DFT results

r2SCAN+U run on PbCoOsO6 (P312) finished: cell volume = 114.5 Å³, number of formula units Z = 1, volume per atom = 12.72 Å³
DFT (LDA) run on orthorhombic PNF2 (Cmc2_1) finished: cell volume = 202.5 Å³, number of atoms in the cell = 16
DFT (PBE) run on tetragonal WTiO4 (I-4m2) finished: cell volume = 134.7 Å³, number of atoms in the cell = 12
MACE-MPA-0 (machine-learned potential) run on monoclinic AlGaO3 finished: cell volume (Z = 4) = 203.1 Å³, volume per atom = 10.16 Å³
DFT (r2SCAN) run on NiAs-type IrSb finished: cell volume = 78.16 Å³, number of formula units Z = 2
DFT (r2SCAN) run on CaAg2GaF8 (P2/m) finished: cell volume = 173.2 Å³, number of formula units Z = 1
r2SCAN+U run on orthorhombic EuNpO3 (Pnma) finished: cell volume (20 atoms) = 313.0 Å³
DFT (r2SCAN) run on rhombohedral ZrSeH2 (R3m) finished: cell volume (hexagonal axes) = 148.3 Å³, number of formula units Z = 3, volume per atom = 12.36 Å³
DFT (r2SCAN) run on trigonal InB2P2Sb (P3m1) finished: cell volume (6 atoms) = 109.8 Å³
DFT (r2SCAN) run on vacancy-ordered double perovskite Cs2TeI6 finished: cell volume (36 atoms) = 1684 Å³, volume per atom = 46.77 Å³
DFT (r2SCAN) run on hexagonal BaPd2Zn3 (P6/mmm) finished: cell volume = 117.2 Å³, number of atoms in the cell = 6, volume per atom = 19.54 Å³
PW91 run on MoAg (P-6m2) finished: cell volume = 33.27 Å³, number of formula units Z = 1, volume per atom = 16.64 Å³
HISS run on triclinic SrLiAuGeS2Se2 (P1) finished: cell volume = 191.3 Å³, number of formula units Z = 1, volume per atom = 23.91 Å³
PET-OMAD-S (machine-learned potential) run on trigonal Sn3BiSbSe6 (P312) finished: cell volume (Z = 1) = 309.4 Å³, volume per atom = 28.13 Å³
DFT (LDA) run on scheelite SrWO4 finished: cell volume = 333.6 Å³, number of atoms in the cell = 24, volume per atom = 13.90 Å³
hybrid DFT (HSE06) run on trigonal CaYAg2Ge2 (P-3m1) finished: cell volume (Z = 1) = 132.0 Å³, volume per atom = 22.00 Å³
hybrid DFT (HSE06) run on rhombohedral NaLi2BiI6 (R3) finished: cell volume (hexagonal axes) = 1083 Å³, number of formula units Z = 3, volume per atom = 36.11 Å³
BEEF-vdW run on VP (I41md) finished: cell volume (Z = 4) = 106.1 Å³
SevenNet-l3i5 (machine-learned potential) run on tetragonal Pb2BiNbO6 (I4/m) finished: cell volume = 308.1 Å³, number of atoms in the cell = 20, volume per atom = 15.41 Å³
DFT (r2SCAN) run on Zr2PtAs2 (P63/mmc) finished: cell volume (Z = 2) = 191.9 Å³, volume per atom = 19.19 Å³
DFT (r2SCAN) run on hexagonal NaAmO2(CO3) (P6_3/mmc) finished: cell volume = 205.0 Å³, number of atoms in the cell = 16
DFT (r2SCAN) run on orthorhombic Sc3GaN4 (Pmn2_1) finished: cell volume = 914.4 Å³, number of formula units Z = 10
DFT (LDA) run on trigonal PoSbBr (P3m1) finished: cell volume = 96.81 Å³, number of atoms in the cell = 3
r2SCAN+rVV10 run on cubic SiSe2 (Pa-3) finished: cell volume = 231.3 Å³, number of formula units Z = 4